First-principles data

[HSE] cubic scandium oxide, defect pair of an interstitial H atom and an interstitial H atom (remark: shallow levels aren't counted): highest stable charge state = 2 e, lower limit of the stable charge-state range = -2 e
[HSE] β-silicon nitride, defect pair of an interstitial H atom and substitutional Ge on the Si site (remark: shallow levels aren't counted): highest stable charge state = 1 e
[HSE] cubic yttrium oxide in Ia-3, defect pair of substitutional N on the O site and substitutional Ge on the Y site (remark: Ge_Y–N_O(+5) may not be converged; shallow levels aren't counted): highest stable charge state = 5 e
[HSE] rutile tin dioxide, defect pair of substitutional N on the O site and substitutional Ga on the Sn site (remark: Ga_Sn–N_O(+4) may not be converged; shallow levels aren't counted): highest stable charge state = 4 e
[HSE] zinc telluride (ZnTe), defect pair of a missing Zn atom and substitutional P on the Te site (remark: the host may rearrange around P_Te–v_Zn(+1); P_Te–v_Zn can rearrange into a lower defect; shallow levels aren't counted): highest stable charge state = 1 e